Compound; Symmetry; System; lab value; Functional; Remark; Result
NbWSSe3; P3m1, No. 156; -; -; r²SCAN+D3(BJ); -; "density 7.341 g/cm3; mean nearest-neighbour distance 2.522 Å; unit cell dimension a 3.338 Å; c-axis lattice parameter 12.79 Å; average distance from the W site to its 6 nearest neighbors 2.490 Å"
Mg-Zn compound MgZn2; C2/c, No. 15; +0.5% equibiaxial strain in (001); unstrained MgZn2 (P63/mmc): band gap 0 eV (metallic, no gap); DFT (r2SCAN); -; computed electronic band gap 0.0 eV
CoNiSi4; R-3m; -; -; DFT (r2SCAN); -; "average phonon frequency of the Co atoms 264 cm-1; average phonon frequency of the Ni atoms 238 cm-1; average phonon frequency of the Si atoms 326 cm-1"
barium iridium boride BaIr6B4; P6/mmm, No. 191; -; -; DFT (r2SCAN); -; "density 13.72 g/cm3; cohesive energy Ec 6.64 eV atom⁻¹; total density of states (TDOS) at EF 0.391 per eV per atom"
Ta-In-Pb-Bi compound Ta3In5Pb2Bi5; P4/nmm, No. 129; -; -; DFT (r2SCAN); -; V/N 29 Å^3/atom
molybdenum phosphide MoP; P-6m2, No. 187; face: (0 0 1), rich: P; -; DFT (r2SCAN); -; "γ_(001) (most stable termination, P-rich limit) 1.56 J m⁻²; work function of the most stable (001) termination in the P-rich limit 5.68 eV"
La-Pd-Au-Sn compound LaPdAuSn2; P21/m, No. 11; Sn-119 Moessbauer spectrometry; -; DFT (r2SCAN); -; average isomer shift relative to CaSnO3 or SnO2 1.88 mm/s
yttrium palladium oxide Y2PdO4; Pbca, No. 61; -; -; DFT (r2SCAN); -; "phonon contribution to the Helmholtz free energy (T = 50 K) 60 meV per atom; phonon contribution to the Helmholtz free energy (T = 100 K) 58 meV per atom; phonon contribution to the Helmholtz free energy (T = 200 K) 48 meV per atom; phonon contribution to the Helmholtz free energy (T = 298 K) 31 meV per atom; phonon contribution to the Helmholtz free energy (T = 600 K) -61 meV per atom; phonon contribution to the Helmholtz free energy (T = 1000 K) -238 meV per atom"
Ca3ZrSi2O9; P21/c; -; -; hybrid DFT (HSE06); -; "computed lowest direct bandgap 6.46 eV; computed band gap with SOC 6.33 eV"
barium strontium calcium fluoride BaSr2Ca2F10; I4/mmm, No. 139; -; -; DFT (r2SCAN); without LO-TO splitting; ω_max(Γ) 407 cm-1
Sn2OF5; C2/m, No. 12; -; -; DFT (r2SCAN); -; "one-dimensional rms displacement of Sn atoms at 0 K 0.036 Å; one-dimensional rms displacement of O atoms at 0 K 0.056 Å; one-dimensional rms displacement of F atoms at 0 K 0.070 Å"
rubidium thallium beryllium fluoride RbTlBeF4; P21/m, No. 11; -; -; DFT (r2SCAN); -; "Be-site Vzz -0.062 ×10²¹ V/m²; Be-site field-gradient asymmetry parameter 0.97; unsigned quadrupole coupling constant (QCC) of Be 0.079 MHz; highest zero-field quadrupole resonance frequency of the Be nuclei 0.045 MHz"